First-principles data

With r2SCAN+rVV10, we obtain for CaTe [F4̄3m] a maximum thickness-mode coupling k_t² for longitudinal bulk acoustic waves of 3.6 %, a maximum longitudinal piezoelectric strain coefficient of 21.5 pC/N, a piezoelectric coefficient e33 along the direction of its maximum of 0.27 C m⁻², a largest thin-film transverse piezoelectric coefficient e31,f of 0.31 C m⁻², a largest g33 over all crystal orientations of 347.9 mV m/N and a largest ratio of the squared effective piezoelectric coefficient e31,f to the absolute permittivity of 1.8 GPa.

Calculations on TiSnF6 [R-3] with a symmetry test for piezoelectricity yield a maximum thickness-mode coupling k_t² for longitudinal bulk acoustic waves of 0.0 %, a maximum longitudinal piezoelectric strain coefficient of 0.0 pC/N, an absolute c-axis piezoelectric strain coefficient d33 of 0.0 pC/N, a piezoelectric coefficient e33 along the direction of its maximum of 0.00 C m⁻², a largest thin-film transverse piezoelectric coefficient e31,f of 0.00 C m⁻² and a largest g33 over all crystal orientations of 0.0 mV m/N.